DFT results

When BaSrLuAsO₆ (F-43m, No. 216) is calculated with HSE06 hybrid DFT, the unit cell volume (40 atoms) is 523.0 Å³. When CuMoO₄-III is calculated with DFT (PBEsol) (remark: doubtful), the unit cell volume (Z = 2) is 130.7 Å³. When Pt3GaGe5 (P3m1) is calculated with r2SCAN meta-GGA, the conventional cell volume is 161.3 Å³ and the number of formula units Z is 1. When TiMn₂Pt₃Sb₃ (Amm2, No. 38) is calculated with r2SCAN meta-GGA, the unit-cell volume (18 atoms) is 338.8 Å³ and the volume per atom is 18.82 Å³. When Ca₃SiO₅ (P6₃mc, No. 186) is calculated with r2SCAN meta-GGA, the conventional cell volume is 244.8 Å³, the number of formula units Z is 2 and the volume per atom is 13.60 Å³. We ran r2SCAN meta-GGA on Th₃Ni₂CuIn₃ (P-62m, No. 189) and found that its volume of the unit cell is 196.2 Å³ and its number of atoms in the cell is 9. When Mn₂CoGa (F-43m, No. 216) is calculated with HSE06 hybrid DFT (remark: doubtful), the cell volume (16 atoms) is 237.0 Å³. When Hf2GeSiO8 (C2/m) is calculated with SevenNet-0 (machine-learned potential), the cell volume is 257.7 Å³ and the number of atoms in the cell is 24. We ran r2SCAN meta-GGA on CaCdHg6S8 (P-42m) and found that its cell volume (Z = 1) is 426.5 Å³ and its volume per atom is 26.66 Å³. When Ag₂O (P4₂/mnm, No. 136) is calculated with r2SCAN meta-GGA, the unit cell volume is 94.62 Å³ and the number of formula units Z is 2. When LaPd₂Ge₂ (I4/mmm, No. 139) is calculated with r2SCAN meta-GGA, the unit cell volume is 194.8 Å³ and the number of atoms in the cell is 10. When Ba₃Dy₂P₄S₁₆ (Pbcn, No. 60) is calculated with BLYP, the unit cell volume (100 atoms) is 2791 Å³. When Ca₄SnBi₄ (Fd-3m, No. 227) is calculated with r2SCAN meta-GGA, the volume of the conventional unit cell (72 atoms) is 2535 Å³ and the volume per atom is 35.21 Å³. We ran WC on MgZn₃O₄ (Amm2, No. 38) and found that its unit cell volume is 197.6 Å³, its number of formula units Z is 2 and its volume per atom is 12.35 Å³. We ran DFT-LDA on RhCoAl₄ (P4/mmm, No. 123) and found that its volume of the unit cell is 91.53 Å³ and its number of formula units Z is 1. We ran r2SCAN0 on Ba₂YbTaO₆ (Fm-3m, No. 225) and found that its unit cell volume (40 atoms) is 585.6 Å³. When A15 Nb₃Ga is calculated with SevenNet-l3i5 (machine-learned potential), the cell volume (Z = 2) is 140.5 Å³ and the volume per atom is 17.56 Å³. When La₃Pd₅Si (Imma, No. 74) is calculated with r2SCAN meta-GGA, the unit cell volume (Z = 4) is 758.5 Å³. When ZnAl2B2ON4 (P21) is calculated with r2SCAN meta-GGA, the unit cell volume is 782.4 Å³ and the number of formula units Z is 8. When zinc-blende SiGe is calculated with GFN1-xTB (tight binding), the volume of the conventional unit cell is 185.0 Å³ and the number of formula units Z is 4. We ran r2SCAN+rVV10 on CaB₄O₇ (P2₁/c, No. 14) and found that its unit cell volume (96 atoms) is 931.2 Å³. When CaTiPb₂O₆ (F-43m, No. 216) is calculated with SevenNet-l3i5 (machine-learned potential), the volume of the conventional unit cell (Z = 4) is 550.9 Å³ and the volume per atom is 13.77 Å³. We ran r2SCAN-L on A15 Cr3Pt (Pm-3n) and found that its unit cell volume (8 atoms) is 100.1 Å³. We ran GAM on TiNbRh₂Cu (Ama2, No. 40) and found that its volume of the unit cell is 640.6 Å³ and its number of formula units Z is 8. When NbRu2In (Fm-3m) is calculated with PET-MAD-S 1.6 (machine-learned potential), the cell volume is 256.0 Å³ and the number of atoms in the cell is 16. When InGa₄AsSb₄ (Cm, No. 8) is calculated with r2SCAN meta-GGA, the unit cell volume is 573.7 Å³ and the number of atoms in the cell is 20. When Fe₂CoPt₉ (P4/mmm, No. 123) is calculated with r2SCAN meta-GGA, the unit cell volume (Z = 1) is 175.1 Å³. We ran DFT (PBEsol) on B₂AsBi (R3m, No. 160) and found that its volume of the conventional unit cell (hexagonal axes) is 403.7 Å³ and its number of atoms in the cell is 24. We ran DFT (PBEsol) on rhombohedral Bi2Te3 (R-3m) and found that its volume of the conventional unit cell (hexagonal axes, Z = 3) is 486.4 Å³. When BaSrC₃ (Cm, No. 8) is calculated with r2SCAN+rVV10, the unit cell volume is 188.1 Å³, the number of atoms in the cell is 10 and the volume per atom is 18.81 Å³. When Ir₂VAl (Fm-3m, No. 225) is calculated with DFT (PBEsol), the volume of the conventional unit cell (Z = 4) is 218.7 Å³. When Cu3Al4PS6 (R3) is calculated with r2SCAN meta-GGA, the cell volume (hexagonal axes, Z = 3) is 782.9 Å³ and the volume per atom is 18.64 Å³.